L10 PdHg / DFT-r2SCAN / C$_v$(50 K) 27.6 J/(mol K) / C$_v$(100 K) 42.0 J/(mol K) / C$_v$(200 K) 47.8 J/(mol K) / C$_v$(298 K) 48.8 J/(mol K) / C$_v$(600 K) 49.6 J/(mol K) / C$_v$(1000 K) 49.8 J/(mol K)
Ba$_3$SrRu$_2$O$_9$ (C2/c, No. 15) / DFT-r2SCAN / C$_v$(50 K) 86 J/(mol K) / C$_v$(100 K) 166 J/(mol K) / C$_v$(200 K) 261 J/(mol K) / C$_v$(298 K) 308 J/(mol K) / C$_v$(600 K) 354 J/(mol K) / C$_v$(1000 K) 366 J/(mol K)
CsVP$_2$S$_7$ (C2, No. 5) / DFT-r2SCAN / C$_v$(50 K) 73 J/(mol K) / C$_v$(100 K) 135 J/(mol K) / C$_v$(200 K) 205 J/(mol K) / C$_v$(298 K) 235 J/(mol K) / C$_v$(600 K) 263 J/(mol K) / C$_v$(1000 K) 271 J/(mol K)
MnP2S6 (C2) / r²SCAN+rVV10 / C$_v$(50 K) 36.9 J/(mol K) / C$_v$(100 K) 95.4 J/(mol K) / C$_v$(200 K) 160.2 J/(mol K) / C$_v$(298 K) 188.1 J/(mol K) / C$_v$(600 K) 214.2 J/(mol K) / C$_v$(1000 K) 220.5 J/(mol K)